DFT results

Crystal; Symmetry; Theory; Result
MgIr2Zn3; #65; DFT-r2SCAN; "energy above the convex hull 85 meV/atom; cohesive energy of the solid 3.65 eV per atom; total DOS at the Fermi energy 0.24 per eV per atom; bare Sommerfeld coefficient 3.36 mJ/(mol K²); theoretical density 11.71 g/cm^3; spin-orbit-corrected formation energy per atom -0.241 eV per atom"
KMoBr6; #15; r²SCAN+U+rVV10; "energy above the convex hull 106 meV/atom; total DOS at the Fermi energy 0.09 per eV per atom; bare Sommerfeld coefficient 1.68 mJ/(mol K²); theoretical density 4.15 g/cm^3"